First-principles data

We ran r2SCAN on V3MoO6 (space group R3) and found that its shear elastic modulus is 88 GPa and its modulus of elasticity in tension is 232 GPa.

When CuCoPtS4 (space group Imma) is calculated with r2SCAN, the shear elastic modulus is 58.5 GPa, the modulus of elasticity in tension is 151 GPa, the Poisson's ratio ν is 0.29, the density is 6.47 g/cm³, the bulk modulus −V(∂P/∂V) is 119 GPa and the universal anisotropy index A^U is 0.05.

When SrNiPdZn (space group R3m) is calculated with r2SCAN, the shear elastic modulus is 28.3 GPa, the modulus of elasticity in tension is 73.5 GPa, the Poisson's ratio ν is 0.30, the density is 6.38 g/cm³, the bulk modulus −V(∂P/∂V) is 58.8 GPa and the universal anisotropy index A^U is 1.9.

When Hf₄AlC₂Sb (space group P6̄m2) is calculated with r2SCAN, the shear elastic modulus is 90.2 GPa, the modulus of elasticity in tension is 225 GPa, the Poisson's ratio ν is 0.24, the density is 10.9 g/cm³, the bulk modulus −V(∂P/∂V) is 146 GPa and the universal anisotropy index A^U is 0.13.

We ran r2SCAN on CuSb3(PO4)6 (space group R3) and found that its shear elastic modulus is 50.4 GPa, its modulus of elasticity in tension is 123 GPa, its Poisson's ratio ν is 0.22, its density is 3.80 g/cm³, its bulk modulus −V(∂P/∂V) is 73.5 GPa and its universal anisotropy index A^U is 0.41.

When Ba₂Sr₃Al₉ (space group R3̄m) is calculated with r2SCAN, the shear elastic modulus is 31.6 GPa, the modulus of elasticity in tension is 75.9 GPa, the Poisson's ratio ν is 0.20, the density is 3.51 g/cm³, the bulk modulus −V(∂P/∂V) is 42.5 GPa and the universal anisotropy index A^U is 0.28.

When SrTaO2N (space group Pmc21) is calculated with r2SCAN, the shear elastic modulus is 96.6 GPa, the modulus of elasticity in tension is 243 GPa, the Poisson's ratio ν is 0.26, the density is 7.89 g/cm³, the bulk modulus −V(∂P/∂V) is 162 GPa and the universal anisotropy index A^U is 0.21.

When Ti₅Ge₃ (space group I4/mcm) is calculated with r2SCAN, the shear elastic modulus is 83.1 GPa, the modulus of elasticity in tension is 206 GPa, the Poisson's ratio ν is 0.24, the density is 5.90 g/cm³, the bulk modulus −V(∂P/∂V) is 132 GPa and the universal anisotropy index A^U is 0.25.

When Cd₃BeS₄ (space group I4̄2m) is calculated with r2SCAN, the shear elastic modulus is 24.6 GPa, the modulus of elasticity in tension is 66.0 GPa, the Poisson's ratio ν is 0.34, the density is 4.47 g/cm³, the bulk modulus −V(∂P/∂V) is 68.1 GPa and the universal anisotropy index A^U is 0.81.

We ran r2SCAN+rVV10 on Ba₃In₂O₅Cl₂ (space group I4/mmm) and found that its shear elastic modulus is 38 GPa and its modulus of elasticity in tension is 98 GPa.

We ran r2SCAN on Ba₂CuNbO₆ (space group I4₁/amd) and found that its shear elastic modulus is 88 GPa and its modulus of elasticity in tension is 221 GPa.

We ran r2SCAN on ε-Ni₃N and found that its shear elastic modulus is 80 GPa and its modulus of elasticity in tension is 213 GPa.

When Sc₃GeN (space group Cmcm) is calculated with r2SCAN, the shear elastic modulus is 81.2 GPa, the modulus of elasticity in tension is 197 GPa, the Poisson's ratio ν is 0.21, the density is 4.40 g/cm³, the bulk modulus −V(∂P/∂V) is 113 GPa and the universal anisotropy index A^U is 0.15.

When NpCuPO (space group P4/nmm) is calculated with r2SCAN, the shear elastic modulus is 69 GPa.

When La₂NHTe (space group I4̄m2) is calculated with r2SCAN, the shear elastic modulus is 34.7 GPa, the modulus of elasticity in tension is 88.8 GPa, the Poisson's ratio ν is 0.28, the density is 6.34 g/cm³, the bulk modulus −V(∂P/∂V) is 66.1 GPa and the universal anisotropy index A^U is 0.42.

When RbFeSiO₄ (space group P2₁/c) is calculated with r2SCAN+U, the shear elastic modulus is 20 GPa and the modulus of elasticity in tension is 52 GPa.

We ran r2SCAN on Cm₂Fe₃Ge (space group R3̄m) and found that its shear elastic modulus is 42 GPa and its modulus of elasticity in tension is 110 GPa.

When AgAuAl₂Te₄ (space group I4̄) is calculated with r2SCAN+rVV10, the shear elastic modulus is 18.6 GPa, the modulus of elasticity in tension is 50.0 GPa, the Poisson's ratio ν is 0.35, the density is 6.04 g/cm³, the bulk modulus −V(∂P/∂V) is 54.4 GPa and the universal anisotropy index A^U is 0.77.

When C₁₈H₁₈N₄NiO₆ (space group P1̄) is calculated with r2SCAN+rVV10, the shear elastic modulus is 8.7 GPa, the modulus of elasticity in tension is 23.2 GPa, the Poisson's ratio ν is 0.33, the density is 1.71 g/cm³, the bulk modulus −V(∂P/∂V) is 20.1 GPa and the universal anisotropy index A^U is 4.9.

When Ti2VPd (space group P4/mmm) is calculated with r2SCAN, the shear elastic modulus is 54 GPa and the modulus of elasticity in tension is 143 GPa.

When Na3Sn2GeP3 (space group Cm) is calculated with r2SCAN+rVV10, the shear elastic modulus is 17 GPa and the modulus of elasticity in tension is 44 GPa.

When La₄AgZn (space group P4/mmm) is calculated with r2SCAN, the shear elastic modulus is 21.4 GPa, the modulus of elasticity in tension is 53.7 GPa, the Poisson's ratio ν is 0.25, the density is 6.52 g/cm³, the bulk modulus −V(∂P/∂V) is 36.2 GPa and the universal anisotropy index A^U is 0.43.

We ran r2SCAN+rVV10 on Sr3Au2As4 (space group C2/m) and found that its shear elastic modulus is 25.0 GPa, its modulus of elasticity in tension is 65.4 GPa, its Poisson's ratio ν is 0.31, its density is 7.06 g/cm³, its bulk modulus −V(∂P/∂V) is 53.8 GPa and its universal anisotropy index A^U is 1.7.

We ran r2SCAN on ZnScGaO4 (space group Imma) and found that its shear elastic modulus is 78.0 GPa, its modulus of elasticity in tension is 204 GPa, its Poisson's ratio ν is 0.31, its density is 5.22 g/cm³, its bulk modulus −V(∂P/∂V) is 176 GPa and its universal anisotropy index A^U is 0.48.

We ran r2SCAN on LaRuIn₅ (space group P4/mmm) and found that its shear elastic modulus is 43.3 GPa, its modulus of elasticity in tension is 109 GPa, its Poisson's ratio ν is 0.25, its density is 7.96 g/cm³, its bulk modulus −V(∂P/∂V) is 73.6 GPa and its universal anisotropy index A^U is 0.04.

When Cu₂Ti₃O₈ (space group C2/m) is calculated with r2SCAN, the shear elastic modulus is 68.6 GPa, the modulus of elasticity in tension is 177 GPa, the Poisson's ratio ν is 0.29, the density is 4.70 g/cm³, the bulk modulus −V(∂P/∂V) is 130 GPa and the universal anisotropy index A^U is 1.2.

When Sc₃ZrN₃ (space group I4̄3m) is calculated with r2SCAN, the shear elastic modulus is 115 GPa and the modulus of elasticity in tension is 280 GPa.

When SrNbV2O8 (space group P-3m1) is calculated with r2SCAN+U, the shear elastic modulus is 29.2 GPa, the modulus of elasticity in tension is 77.7 GPa, the Poisson's ratio ν is 0.33, the density is 3.74 g/cm³, the bulk modulus −V(∂P/∂V) is 74.8 GPa and the universal anisotropy index A^U is 1.3.

We ran r2SCAN on YFeCo₃B (space group P6/mmm) and found that its shear elastic modulus is 47 GPa and its modulus of elasticity in tension is 128 GPa.

We ran r2SCAN on ZrCrMn (space group Pm) and found that its shear elastic modulus is 66 GPa and its modulus of elasticity in tension is 158 GPa.

When Y₂PtAs₂ (space group R3̄m) is calculated with r2SCAN, the shear elastic modulus is 48 GPa and the modulus of elasticity in tension is 126 GPa.

We ran r2SCAN on AgZnF₄ (space group P2₁/c) and found that its shear elastic modulus is 23.6 GPa, its modulus of elasticity in tension is 65.0 GPa, its Poisson's ratio ν is 0.37, its density is 5.36 g/cm³, its bulk modulus −V(∂P/∂V) is 81.8 GPa and its universal anisotropy index A^U is 3.5.